First-principles data

When MgCd4S5 (I-4) is calculated with PET-MAD-S 1.6 (machine-learned potential), the conventional cell volume (20 atoms) is 495.4 Å³.
When VPd6Cu5 (Cmmm) is calculated with DFT-r2SCAN, the unit cell volume is 322.1 Å³ and the number of formula units Z is 2.
We ran PET-MAD-S 1.6 (machine-learned potential) on Ca2Li3 (P-3m1) and found that its conventional cell volume is 154.1 Å³ and its number of atoms in the cell is 5.
We ran WC on Ca2HgSn (Fm-3m) and found that its unit cell volume (16 atoms) is 425.9 Å³.
When Cs2Cu2HfSe4 (C2) is calculated with DFT-PBEsol (remark: doubtful: it relaxed to a cell whose proportions differ from the given one's by over 8%), the conventional cell volume is 985.3 Å³ and the number of formula units Z is 4.
We ran PET-OMat-S (machine-learned potential) on CrGa (P213) (remark: not the ground state) and found that its cell volume V (8 atoms) is 114.3 Å³ and its volume per atom is 14.29 Å³.
We ran DFT-PBEsol on FePt2Ni (P4/mmm) and found that its unit-cell volume (Z = 1) is 52.70 Å³.
We ran r2SCAN+D3(BJ) on SnF4 (I4/mmm) and found that its conventional cell volume (Z = 2) is 128.6 Å³.
We ran HISS on Ba2Cu4Sn3Bi (P-4m2) and found that its unit-cell volume is 242.7 Å³ and its number of formula units Z is 1.
We ran PET-MAD-S 1.6 (machine-learned potential) on Rb4PCl (P-6m2) and found that its cell volume V (Z = 1) is 215.7 Å³.
When AlInGa2O6 (P-3m1) is calculated with DFT-PBE, the cell volume is 112.0 Å³ and the number of formula units Z is 1.
We ran r2SCAN+rVV10 on Sc3IrO (Cmcm) and found that its cell volume V is 319.0 Å³ and its number of formula units Z is 4.
We ran PET-OMat-S (machine-learned potential) on NbMoCo2Si2 (Pmn21) and found that its unit-cell volume is 156.5 Å³ and its number of atoms in the cell is 12.
When 1T-MnTe2 (P-3m1) is calculated with HSE06+D3, the unit cell volume (3 atoms) is 73.71 Å³.
We ran r2SCAN+rVV10 on ScAsPo (P4/nmm) and found that its cell volume (Z = 2) is 151.1 Å³.
When CaCuF4 (I4/mcm) is calculated with r2SCAN+U, the cell volume V is 298.6 Å³ and the number of atoms in the cell is 24.
When NaIn2GaCl4 (P2/m) is calculated with OFR2, the cell volume V (Z = 1) is 215.8 Å³ and the volume per atom is 26.98 Å³.
We ran DFT (LDA) on half-Heusler ErNiSb (F-43m) and found that its unit cell volume is 238.0 Å³ and its number of atoms in the cell is 12.
When KHgSb (P63mc) is calculated with WC, the volume of the conventional unit cell (6 atoms) is 232.3 Å³.
When ZnHfF6 (Fm-3m) is calculated with DFT-PBEsol, the conventional cell volume is 517.0 Å³ and the number of formula units Z is 4.
When Ta2Mo3Co3 (Amm2) is calculated with DFT-PBE, the volume of the unit cell is 232.0 Å³ and the number of atoms in the cell is 16.
When WO2 (P63/mmc) is calculated with rVV10, the volume of the conventional unit cell is 70.52 Å³ and the number of formula units Z is 2.
When Sn2GeTe3 (Pm) is calculated with r2SCAN+rVV10, the volume of the conventional unit cell (Z = 4) is 736.3 Å³ and the volume per atom is 30.68 Å³.
We ran DFT-r2SCAN on PrH3 (Imm2) and found that its cell volume is 252.5 Å³, its number of atoms in the cell is 24 and its volume per atom is 10.52 Å³.
We ran r2SCAN+U on Sr2CoGaO5 (Cc) and found that its unit cell volume (Z = 4) is 483.1 Å³ and its volume per atom is 13.42 Å³.
When corundum-type Ti2O3 is calculated with SevenNet-0 (machine-learned potential), the unit cell volume (hexagonal axes) is 316.8 Å³ and the number of formula units Z is 6.
We ran r2SCAN+rVV10 on Rb4HI3 (P2/c) and found that its volume of the conventional unit cell (Z = 2) is 707.2 Å³.
When Ag3BiSe4 (Pmn21) is calculated with DFT-r2SCAN, the unit-cell volume is 452.4 Å³ and the number of formula units Z is 2.
We ran DFT-r2SCAN on BaSrPdAg (F-43m) and found that its unit cell volume is 470.6 Å³, its number of atoms in the cell is 16 and its volume per atom is 29.41 Å³.
When Ti2FeNi3O8 (C2/m) is calculated with CHGNet 0.3.0 (machine-learned potential), the cell volume V (28 atoms) is 308.6 Å³.
We ran r2SCAN+D3(BJ) on C2H6Cd (P21/c) and found that its cell volume V is 360.3 Å³ and its number of atoms in the cell is 36.
When Mg2Sn5Se12 (P2/m) is calculated with r2SCAN+rVV10, the unit cell volume is 492.5 Å³ and the number of formula units Z is 1.